Calculated properties

## As2STe2 in P2/m
r²SCAN+D3(BJ) results
formation energy: 0.01 eV per atom

## In4AlPAs4 in Imm2
hybrid DFT (HSE06) results
formation energy: -0.40 eV per atom

## Au5InSb in P4/mmm, in the Pd5InSb lattice
WC results
density of states within about 0.2 eV of the Fermi level: 0.277 states/eV per atom

## chalcopyrite AgAlSe2 (110) surface
r²SCAN+rVV10 results
surface energy: 0.54 J/m²

## LaRhAu2 in I4/mmm
DFT (r2SCAN) results
unscreened plasma energy of free electrons: 3.70 eV
lowest plasmon: 11.42 eV
interband onset: 0.31 eV
sunlight absorbed by an opaque piece: 48 %
daylight through a 10 nm film: 19 %
width of hyperbolic range: 0.00 eV

## La2PdPt3Ga4 in P-4m2
DFT (r2SCAN) results
quadrupole coupling size (Pd): 150 MHz
highest NQR line (Pd): 45.0 MHz

## PtZn6Ga12 in R-3
DFT (r2SCAN) results
formation energy: -0.02 eV per atom

## Mo4AlGeC2 in P-6m2
DFT (r2SCAN) results
interband ε2 (0.5 eV): 61
interband ε2 (0.75 eV): 40
interband ε2 (1 eV): 26
interband ε2 (1.25 eV): 25
interband ε2 (1.5 eV): 42
interband ε2 (2 eV): 17

## Ba5Ge5N2 in Imm2
r²SCAN+rVV10 results
bulk modulus: 44 GPa

## CaGe2O5 (10-1) covered by Cu (100)
r²SCAN+rVV10 results
shortest distance across: 1.92 Å
interface dipole: -1.57 eV

## La2Te3 in R-3c
DFT (PBEsol) results
elastic constant C13: 34.74 GPa
elastic constant C33: 43.00 GPa
elastic constant C44: 10.37 GPa
Poisson's ratio (Hill average): 0.417
longitudinal speed of sound in a polycrystal: 3.039 km/s
transverse speed of sound in a polycrystal: 1.147 km/s

## 2H ε-GaSe
r²SCAN and r²SCAN+rVV10 results
remark: signs depend on the cell's orientation
electrons' part of the Pockels coefficient (r22): 2.21 pm/V

## Rh(SO4)F in P-1, for T = 300 K
DFT (r2SCAN) results
lattice thermal conductivity within one 100 nm grain (a): 3.8 W/(m K)
lattice thermal conductivity within one 100 nm grain (b): 5.1 W/(m K)
lattice thermal conductivity within one 100 nm grain (c): 4.1 W/(m K)

## ReBr3 in R-3m, at 300 K
r²SCAN+rVV10 results
lattice thermal conductivity: 0.61 W/(m K)
isotopically pure lattice thermal conductivity: 0.61 W/(m K)
lattice thermal conductivity in 100 nm grains: 0.47 W/(m K)
lattice thermal diffusivity: 0.46 mm²/s
isochoric heat capacity: 1.32 MJ/(m³ K)
heat capacity weighted anharmonic linewidth percent of frequency: 1.4

## SnS2 in R-3m
r²SCAN+rVV10 results
energy above hull: 26 meV/atom
cohesive energy: 3.70 eV/atom
density: 3.93 g/cm³
formation energy with spin-orbit coupling: -0.490 eV/atom
measured: SnS2 (P-3m1): cohesive energy 3.49 eV per atom (heats of formation), density 4.6 g/cm³; SnS2 (berndtite, P-3m1): formation enthalpy -153.6 kJ/mol, or -0.53049 eV/atom (298 K)

## TlNi2IrO6 in R3
r²SCAN+U results
electrons per atom (filled shells, Tl 6s): 0.9
band centre from the Fermi level (filled shells, Tl 6s): -5.99 eV
electrons per atom (filled shells, Tl 6p): 0.7
band centre from the Fermi level (filled shells, Tl 6p): -5.02 eV
electrons per atom (filled shells, Ni 3d): 8.2
band centre from the Fermi level (filled shells, Ni 3d): -3.60 eV

## V3SSe5 in Cm
r²SCAN+D3(BJ) results
largest spin moment on one atom: 1.120 μB

## AuAg7 in Fm-3m
DFT (LDA) results
density of states within about 0.4 eV of the Fermi level: 0.273 states/eV per atom

## BiSb3Se6 in P21/m, Sn-on-Sb substitution, on the 2e position, fractional coordinates 0.94, 0.25, 0.17
r²SCAN+rVV10 with HSE06 band edges results
transition level above valence band (0/-1): 0.00 eV
transition level below conduction band (0/-1): 0.83 eV

## Na2AuSb in Cmcm, Mg-on-Na substitution
hybrid DFT (HSE06) results
remark: further charges may be stable
transition level above valence band (+1/0): 0.67 eV
transition level below conduction band (+1/0): 0.00 eV

## spinel CdCr2S4
r²SCAN + SOC results
orbital moments (spins along a, Cr): -0.020 μB

## ScNi2Zn in P4/mmm, in the TiNi2Zn lattice
DFT (r2SCAN) results
density of states within about 0.2 eV of the Fermi level: 0.465 states/eV per atom
mean Fermi velocity: 4.601 10⁵ m/s
shear modulus (Hill average): 49.10 GPa
Young's modulus (Hill average): 135.5 GPa
elastic constant C11: 208.1 GPa
elastic constant C12: 189.1 GPa

## Rb2MnU3O11 in R-3c
r²SCAN+U results
effective density of valence states at 300 K: 1.7e+20 per cm³
distance to the next valence band of its spin: 0.00 eV
distance to the valence top of the other spin: 0.43 eV

## Ga2TiO5 (011) surface in Cmcm
DFT (r2SCAN) results
surface energy: 0.85 J/m²